Simulation summary

Li2Cd2Ag intermetallic (#85), 2/2 superlattice by r²SCAN -> electronic DOS in a window of about ±0.4 eV centered on the Fermi energy 0.283 states/eV per atom
Eu2GeB2O8 (0 0 1) (#60), top layer B, then a half-occupied layer of Ge, 2 O and O by r²SCAN -> magnetic moment within the atomic spheres of the uppermost Eu atoms 5.96 Bohr magnetons